tetragonal strontium fluoride SrF₂ [P4₂/mnm, tetragonal]
functional: GGA-PBEsol
unit cell volume (6 atoms): 114.7 Å³

Ta3CN2 [Cm]
functional: GGA-PBEsol
cell volume V (Z = 2): 129.8 Å³

LaYSe3 [P3m1]
functional: DFT-LDA
volume of the conventional unit cell: 132.3 Å³
number of formula units Z: 1
volume per atom: 26.46 Å³

tetragonal RbPbI₂F [P4/mmm, tetragonal]
functional: r2SCAN+rVV10
unit-cell volume: 190.9 Å³
number of atoms in the cell: 5

orthorhombic Zr-Nb-Pd compound Zr₅Nb₃Pd₂ [Amm2, orthorhombic]
functional: HSE
remark: doubtful: it relaxed to a cell whose proportions differ from the given one's by over 8%
cell volume V: 396.8 Å³
number of formula units Z: 2

Y3Lu3Ru4In2 [I4/mmm]
functional: HSE
conventional cell volume (24 atoms): 510.1 Å³

tetragonal uranium arsenide UAs₂ [P4/nmm, tetragonal]
functional: AM05
volume of the conventional unit cell (6 atoms): 120.1 Å³

orthorhombic mercury vanadium oxide Hg₂V₂O₇ [Pnma, orthorhombic]
functional: r²SCAN
cell volume V: 562.8 Å³
number of atoms in the cell: 44
volume per atom: 12.79 Å³

orthorhombic Ti₆GaGe₅Sb₄Te₂ [Pmm2, orthorhombic]
functional: r²SCAN
volume of the unit cell: 351.9 Å³
number of formula units Z: 1

Pd2GeSi [Pmn21]
functional: SevenNet-0 (machine-learned potential)
unit cell volume: 125.6 Å³
number of formula units Z: 2

tetragonal PbIF [P4/nmm, tetragonal]
functional: r2SCAN+rVV10
cell volume (6 atoms): 157.8 Å³

rhombohedral sodium dysprosium scandium telluride Na₄Dy₃ScTe₈ [R-3m, rhombohedral]
functional: r2SCAN+rVV10
cell volume V (hexagonal axes): 1455 Å³
number of formula units Z: 3

monoclinic silver gold sulfide AgAuS₂ [C2/m, monoclinic]
functional: GGA-PBEsol
unit cell volume (8 atoms): 157.2 Å³

orthorhombic cesium manganese iron sulfide CsMnFeS₃ [C222₁, orthorhombic]
functional: r2SCAN+rVV10
volume of the unit cell: 611.3 Å³
number of atoms in the cell: 24

Ta3S4 [P63/m]
functional: r²SCAN
unit cell volume: 269.4 Å³
number of atoms in the cell: 14
volume per atom: 19.24 Å³

tetragonal strontium titanium hafnium oxide Sr₃Ti₂HfO₉ [P4/mmm, tetragonal]
functional: MACE-MPA-0 (machine-learned potential)
conventional cell volume (15 atoms): 194.2 Å³
volume per atom: 12.95 Å³

wurtzite GaAs [P63mc]
functional: r2SCANh
unit cell volume (Z = 2): 90.40 Å³
volume per atom: 22.60 Å³

hexagonal tungsten molybdenum telluride WMoTe₄ [P-6m2, hexagonal]
functional: rVV10
volume of the unit cell: 159.6 Å³
number of formula units Z: 1

monoclinic cadmium strontium oxide CdSr₄O₅ [C2/m, monoclinic]
functional: GGA-PBEsol
cell volume V: 321.3 Å³
number of atoms in the cell: 20

trigonal tin nitride Sn₃N₄ [P31c, trigonal]
functional: GGA-PBEsol
conventional cell volume (28 atoms): 473.0 Å³

ZnPb3 [I4/mmm]
functional: GGA-PBE
cell volume: 229.7 Å³
number of formula units Z: 2

monoclinic iron chromium sulfide FeCr₂S₄ [C2/m, monoclinic]
functional: HSE
cell volume V: 187.9 Å³
number of atoms in the cell: 14

orthorhombic Ca₂BN₂F [Pnma, orthorhombic]
functional: HSE
volume of the unit cell (24 atoms): 334.9 Å³

ErFeIn3Al [P-1]
functional: GGA-PBE
cell volume: 257.6 Å³
number of atoms in the cell: 12